Calculated properties

Bi2O7Sr2 in Imma, no. 74 was studied in r2SCAN, where its unit cell volume (44 atoms) equals 670.8 Å³. Within PBE, MoO4Ta in P2_1/c, no. 14 is found to have a unit cell volume (12 atoms) of 139.4 Å³.